Calculated properties

DFT-HSE06 run on PuRh3 (Pm-3m, cubic), +2% biaxial strain in the (110) plane (remark: doubtful: the cells may be in different spin or electronic states, so their differences needn't come from the stated change) finished: density of states within about 0.2 eV of the Fermi energy = 1.012 states/eV per atom, ⟨vF⟩ = 3.353 10⁵ m/s
DFT-PBEsol run on Mn3Pt7 (C2/m, monoclinic), -2% uniaxial strain along [010] finished: density of states within about 0.2 eV of the Fermi energy = 0.856 states/eV per atom, spin polarization P close to the Fermi level = 36.20 %, largest local spin magnetic moment μ_spin = 3.703 μ_B, strain-induced change in total energy = 2.920 meV/atom, stress along the uniaxial loading direction (positive for tension) = -3.200 GPa
HISS run on NiCu3 (Pmmm) finished: density of states within about 0.2 eV of the Fermi energy = 0.262 states/eV per atom, ⟨vF⟩ = 8.886 10⁵ m/s
DFT-r2SCAN run on Sc5Cu4Al, slab cut parallel to the (101) plane, about 13 Å thick ({510} on the underlying cubic axes) finished: density of states within about 0.2 eV of the Fermi energy = 0.668 states/eV per atom
DFT-r2SCAN run on MgMnSi (P4/nmm, tetragonal) finished: density of states within about 0.2 eV of the Fermi energy = 0.526 states/eV per atom, spin polarization P close to the Fermi level = -21.33 %, largest local spin magnetic moment μ_spin = 2.670 μ_B
DFT-r2SCAN run on ZrWSe2Te2 (P-3m1, trigonal) finished: density of states within about 0.2 eV of the Fermi energy = 0.438 states/eV per atom
DFT-HSE06 run on ZrVInC (P-3m1, trigonal) finished: density of states within about 0.2 eV of the Fermi energy = 0.424 states/eV per atom
TM run on V-phase Sc2AlSi2 (100), 13.1 Å film finished: density of states within about 0.2 eV of the Fermi energy = 0.456 states/eV per atom
DFT-r2SCAN run on CrPb (P213) (remark: not the ground state) finished: density of states within about 0.2 eV of the Fermi energy = 0.508 states/eV per atom, spin polarization P close to the Fermi level = 5.92 %, largest local spin magnetic moment μ_spin = 3.984 μ_B
DFT (LDA) run on La4BiAsSb2 (P2/m, monoclinic) finished: density of states within about 0.2 eV of the Fermi energy = 0.147 states/eV per atom
DFT-PBEsol run on praseodymium chromate(V) (I4_1/amd, tetragonal), (110) facet, 5.1 Å film finished: density of states within about 0.2 eV of the Fermi energy = 1.139 states/eV per atom, spin polarization P close to the Fermi level = 100 %, largest local spin magnetic moment μ_spin = 1.818 μ_B
WC run on Pt3CuAl2 (P3m1), on the lattice of Ag3CuAl2 finished: density of states within about 0.2 eV of the Fermi energy = 0.524 states/eV per atom